First-principles data

Crystal & Symmetry & Theory & Energy difference ΔE with respect to the I$\bar{4}$m2 ordered configuration [meV/atom] \\
\hline
ordered Mg$_{0.2}$Hg$_{0.4}$Zn$_{0.4}$Te & C2 & HSE & 0.454 \\